[r2SCAN+rVV10] Sr2BiF2 in I4/mmm: total magnetic moment per formula unit = 0.00 μ_B
[DFT-r2SCAN] Zr8C5O4 in C2/m: total magnetic moment per formula unit = 0.00 μ_B
[DFT-PBEsol] CaCu3Zn2 in P6/mmm: total magnetic moment per formula unit = 0.00 μ_B
[optB86b-vdW] Fe2Ga3 in P-3m1 (remark: other calculations of this phase find no net moment): total magnetic moment per formula unit = 3.91 μ_B